Computed values

DFT-r2SCAN gives the (100) surface of Pd3In7 (Im-3m) (top layer a half layer of In, then 4 In) a surface energy σ of 1.08 J/m2. HSE12s+SOC gives the (100) surface of BaRh2GeP (I4mm) (4.0-Å-thick slab) (remark: doubtful: it includes the strain energy of another functional's geometry) a surface energy σ of 1.19 J/m2. r2SCAN+rVV10 predicts that the (211) surface of In2SiTe (I-42d) has a surface energy σ of 0.67 J/m2. DFT-r2SCAN predicts that the (010) surface of SiTe2O8 (P21) has a surface energy σ of 0.86 J/m2. DFT-r2SCAN predicts that the (100) surface of SrSiN2 (P21/c) (top layer Sr, then 2 N) has a surface energy σ of 0.68 J/m2. r2SCAN+rVV10 gives the (01-12) surface of SrAl2Ge2As2 (R-3m) a surface energy σ of 0.94 J/m2. DFT-r2SCAN predicts that the (010) surface of VPd3S (Cc) has a surface energy σ of 0.57 J/m2. DFT-r2SCAN predicts that the (10-11) surface of BaSrCaMgSi2O8 (P3m1) has a surface energy σ of 1.30 J/m2.